Calculated properties

Compound & Symmetry & Theory & Result \\
\hline
In3CuSb2Te2 & P-4m2, tetragonal & r²SCAN & volume of the unit cell 262.2 Å³; number of atoms in the cell 8 \\
carbon dioxide (CO2) & P6_222, hexagonal & LDA & cell volume 70.88 Å³; number of atoms in the cell 9 \\
CsMn2P2O8 & I-4, tetragonal & r²SCAN & volume of the conventional unit cell (52 atoms) 932.9 Å³ \\
AuBa2P & R3m, rhombohedral & MACE-MPA-0 (machine-learned potential) & cell volume V (hexagonal axes, Z = 3) 445.5 Å³ \\